Simulation summary

| crystal | space group | functional | bulk modulus B$_{0}$ [GPa] |
|---|---|---|---|
| Ca2Al2Se5 | P-3m1 | r2SCAN+rVV10 | 37 |